Simulation summary

KPd2As2 (Pnma)
functional: r²SCAN
unit cell volume: 428.4 Å³
number of formula units Z: 4

rock-salt TiN
functional: optB88-vdW
unit cell volume (Z = 4): 76.81 Å³

CaThGe3 (Immm)
functional: GGA-PBEsol
unit cell volume (20 atoms): 462.0 Å³

CuZnBi (Cmcm)
functional: rev-vdW-DF2
unit cell volume (12 atoms): 244.5 Å³